Compound & Symmetry & Functional & Result \\
\hline
Fr$_3$KBrCl$_3$ & Amm2, no. 38 & GGA-PBEsol & unit-cell volume 666.7 Å³; number of formula units Z 2; volume per atom 41.67 Å³ \\
Ni2HfTiO6 & R3 & GGA-PBEsol & unit-cell volume (hexagonal axes, 30 atoms) 312.0 Å³; volume per atom 10.40 Å³ \\
Bi$_2$GeTeO$_8$ & P$\bar{1}$, no. 2 & r²SCAN & volume of the conventional unit cell (Z = 1) 147.2 Å³ \\
BaGdPt2 & Pmn21 & r²SCAN & cell volume V 207.9 Å³; number of formula units Z 2; volume per atom 25.99 Å³ \\